First-principles data

Calculations on Rb<sub>2</sub>Ir<sub>3</sub>O<sub>8</sub> in C2/m with r2SCAN yield a magnetic moment per formula unit of 0.00 μB.